Computed values

- Ba2PbF8 (Cm): r2SCAN average Bader volume of Ba 23.0 Å^3, average Bader volume of Pb 12.7 Å^3, average Bader volume of F 14.1 Å^3